When C4 Mg2 Na6 O16 S1 (space group Fd-3) (at 300 K) is calculated with r²SCAN, the frequency at 50% cumulative lattice thermal conductivity for 100 nm grains is 56 cm^-1 and the frequency at 90% cumulative lattice thermal conductivity for 100 nm grains is 183 cm^-1.
When Ga1 La1 Se2 (space group Cm) (at 300 K) is calculated with r²SCAN+rVV10, the frequency at 50% cumulative lattice thermal conductivity for 100 nm grains is 53 cm^-1 and the frequency at 90% cumulative lattice thermal conductivity for 100 nm grains is 113 cm^-1.
When CoO2 (space group C2/m) (at 300 K) is calculated with r²SCAN+U+rVV10, the frequency at 50% cumulative lattice thermal conductivity for 100 nm grains is 196 cm^-1 and the frequency at 90% cumulative lattice thermal conductivity for 100 nm grains is 380 cm^-1.
When AgGa3As2Se2 (space group P-4m2) (at 300 K) is calculated with r²SCAN, the frequency at 50% cumulative lattice thermal conductivity for 100 nm grains is 73 cm^-1 and the frequency at 90% cumulative lattice thermal conductivity for 100 nm grains is 181 cm^-1.
When Al1 F1 O3 Te1 (space group P21/c) (at 600 K) is calculated with r²SCAN, the frequency at 50% cumulative lattice thermal conductivity for 100 nm grains is 81 cm^-1 and the frequency at 90% cumulative lattice thermal conductivity for 100 nm grains is 308 cm^-1.
We ran r²SCAN on Ag1 Cr1 Se4 Sn1 (space group Imma) (at 600 K) and found that its frequency at 50% cumulative lattice thermal conductivity for 100 nm grains is 36 cm^-1 and its frequency at 90% cumulative lattice thermal conductivity for 100 nm grains is 116 cm^-1.
When Sc1 Se3 Y1 (space group Pnma) (at 600 K) is calculated with r²SCAN, the frequency at 50% cumulative lattice thermal conductivity for 100 nm grains is 54 cm^-1 and the frequency at 90% cumulative lattice thermal conductivity for 100 nm grains is 182 cm^-1.
We ran r²SCAN+rVV10 on Bi1 O1 Sb1 Sr4 (space group I4mm) (at 300 K) and found that its frequency at 50% cumulative lattice thermal conductivity for 100 nm grains is 50 cm^-1 and its frequency at 90% cumulative lattice thermal conductivity for 100 nm grains is 201 cm^-1.
We ran r²SCAN+U on C2 Mg1 O6 V1 (space group R-3) (at 600 K) and found that its frequency at 50% cumulative lattice thermal conductivity for 100 nm grains is 143 cm^-1 and its frequency at 90% cumulative lattice thermal conductivity for 100 nm grains is 273 cm^-1.
We ran r²SCAN on Fe1 Ru1 Te4 (space group P2/m) (at 600 K) and found that its frequency at 50% cumulative lattice thermal conductivity for 100 nm grains is 85 cm^-1 and its frequency at 90% cumulative lattice thermal conductivity for 100 nm grains is 152 cm^-1.
When Sc1 Se2 (space group C2/m) (at 300 K) is calculated with r²SCAN, the frequency at 50% cumulative lattice thermal conductivity for 100 nm grains is 68 cm^-1 and the frequency at 90% cumulative lattice thermal conductivity for 100 nm grains is 165 cm^-1.
When Bi4 S1 Te5 (space group Cm) (at 300 K) is calculated with r²SCAN+rVV10, the frequency at 50% cumulative lattice thermal conductivity for 100 nm grains is 26 cm^-1 and the frequency at 90% cumulative lattice thermal conductivity for 100 nm grains is 86 cm^-1.
When Ca2Nb2O7 (space group P21) (at 300 K) is calculated with r²SCAN, the frequency at 50% cumulative lattice thermal conductivity for 100 nm grains is 69 cm^-1 and the frequency at 90% cumulative lattice thermal conductivity for 100 nm grains is 270 cm^-1.
When ScTe (scandium monotelluride) (space group P63/mmc) (at 300 K) is calculated with r²SCAN, the frequency at 50% cumulative lattice thermal conductivity for 100 nm grains is 67 cm^-1 and the frequency at 90% cumulative lattice thermal conductivity for 100 nm grains is 110 cm^-1.
When Li2PdP2O7 (space group Imma) (at 600 K) is calculated with r²SCAN, the frequency at 50% cumulative lattice thermal conductivity for 100 nm grains is 62 cm^-1 and the frequency at 90% cumulative lattice thermal conductivity for 100 nm grains is 280 cm^-1.
When Li1 Nb1 O6 U1 (space group P21/c) (at 300 K) is calculated with r²SCAN, the frequency at 50% cumulative lattice thermal conductivity for 100 nm grains is 70 cm^-1 and the frequency at 90% cumulative lattice thermal conductivity for 100 nm grains is 418 cm^-1.
We ran r²SCAN+U on F6 Ni2 Zn1 (space group P42/mnm) (at 300 K) and found that its frequency at 50% cumulative lattice thermal conductivity for 100 nm grains is 100 cm^-1 and its frequency at 90% cumulative lattice thermal conductivity for 100 nm grains is 212 cm^-1.
When γ-germanium monoselenide (space group P63mc) (at 300 K) is calculated with r²SCAN+rVV10, the frequency at 50% cumulative lattice thermal conductivity for 100 nm grains is 63 cm^-1 and the frequency at 90% cumulative lattice thermal conductivity for 100 nm grains is 110 cm^-1.
We ran r²SCAN on O7 Te1 Th1 W1 (space group P21/c) (at 300 K) and found that its frequency at 50% cumulative lattice thermal conductivity for 100 nm grains is 71 cm^-1 and its frequency at 90% cumulative lattice thermal conductivity for 100 nm grains is 367 cm^-1.
When Ba1 Mo2 O11 Se2 (space group Cmc21) (at 300 K) is calculated with r²SCAN, the frequency at 50% cumulative lattice thermal conductivity for 100 nm grains is 52 cm^-1.
We ran r²SCAN on CaMnOSe (space group Cmc21) (at 300 K) and found that its frequency at 50% cumulative lattice thermal conductivity for 100 nm grains is 62 cm^-1 and its frequency at 90% cumulative lattice thermal conductivity for 100 nm grains is 168 cm^-1.
When Co1 Cr1 La2 O6 (space group R-3) (at 300 K) is calculated with r²SCAN+U, the frequency at 50% cumulative lattice thermal conductivity for 100 nm grains is 104 cm^-1 and the frequency at 90% cumulative lattice thermal conductivity for 100 nm grains is 353 cm^-1.
We ran r²SCAN+rVV10 on Ba1 Se4 Tm2 (space group Pnma) (at 600 K) and found that its frequency at 50% cumulative lattice thermal conductivity for 100 nm grains is 46 cm^-1 and its frequency at 90% cumulative lattice thermal conductivity for 100 nm grains is 97 cm^-1.
When Ba1 In2 Te4 (space group P4/nbm) (at 300 K) is calculated with r²SCAN+rVV10, the frequency at 50% cumulative lattice thermal conductivity for 100 nm grains is 33 cm^-1 and the frequency at 90% cumulative lattice thermal conductivity for 100 nm grains is 117 cm^-1.
We ran r²SCAN+U on FePO4·H2O (space group C2/c) (at 300 K) and found that its frequency at 50% cumulative lattice thermal conductivity for 100 nm grains is 92 cm^-1 and its frequency at 90% cumulative lattice thermal conductivity for 100 nm grains is 261 cm^-1.
When Ba5 Ca1 Te6 (space group C2/m) (at 300 K) is calculated with r²SCAN+rVV10, the frequency at 50% cumulative lattice thermal conductivity for 100 nm grains is 46 cm^-1 and the frequency at 90% cumulative lattice thermal conductivity for 100 nm grains is 83 cm^-1.
We ran r²SCAN on BeP2O6 (beryllium metaphosphate) (space group P21/c) (at 600 K) and found that its frequency at 50% cumulative lattice thermal conductivity for 100 nm grains is 144 cm^-1 and its frequency at 90% cumulative lattice thermal conductivity for 100 nm grains is 713 cm^-1.
When AuSbTe (space group C2/c) (at 300 K) is calculated with r²SCAN+rVV10, the frequency at 50% cumulative lattice thermal conductivity for 100 nm grains is 36 cm^-1 and the frequency at 90% cumulative lattice thermal conductivity for 100 nm grains is 61 cm^-1.
We ran r²SCAN on B6 Ba7 O18 Pd1 (space group R-3) (at 300 K) and found that its frequency at 50% cumulative lattice thermal conductivity for 100 nm grains is 41 cm^-1 and its frequency at 90% cumulative lattice thermal conductivity for 100 nm grains is 122 cm^-1.
We ran r²SCAN on monoclinic ruthenium tetraphosphide (at 300 K) and found that its frequency at 50% cumulative lattice thermal conductivity for 100 nm grains is 129 cm^-1 and its frequency at 90% cumulative lattice thermal conductivity for 100 nm grains is 252 cm^-1.
We ran r²SCAN on Li3NbO4 (lithium orthoniobate) (space group P2/c) (at 300 K) and found that its frequency at 50% cumulative lattice thermal conductivity for 100 nm grains is 83 cm^-1 and its frequency at 90% cumulative lattice thermal conductivity for 100 nm grains is 395 cm^-1.
We ran r²SCAN on B2 Mg3 O8 Pt1 (space group C2/m) (at 300 K) and found that its frequency at 50% cumulative lattice thermal conductivity for 100 nm grains is 146 cm^-1 and its frequency at 90% cumulative lattice thermal conductivity for 100 nm grains is 289 cm^-1.